When MnGaSe$_{3}$ (space group Cmc2$_{1}$, no. 36) is calculated with r2SCAN+rVV10, the electrons per atom (filled shells, Mn 3d) is 5.3, the band centre from the Fermi level (filled shells, Mn 3d) is -3.66 eV, the electrons per atom (filled shells, Ga 4s) is 1.0, the band centre from the Fermi level (filled shells, Ga 4s) is -7.81 eV, the electrons per atom (filled shells, Ga 4p) is 1.8 and the electrons per atom (filled shells, Se 4p) is 4.6.
We ran WC on NaLuBi$_{2}$O$_{6}$ (space group R3, no. 146) and found that its volume is 15.0 Å³ per atom.
We ran r2SCAN+SOC on TaCoIr (space group P63/mmc) and found that its orbital moments (spins along c, Ta) is -0.009 μB, its orbital moments (spins along a, Ta) is -0.008 μB and its orbital moments (spins along a, Co) is 0.058 μB.
When an orthorhombic LaRh(010) contact on rhombohedral NaHF$_{2}$(01$\bar{1}$2) is calculated with r2SCAN+rVV10 with HSE06 band edges (remark: this method failed a lab check: a barrier's change between two metals on one substrate), the electron barrier is 1.42 eV and the hole barrier is 8.00 eV.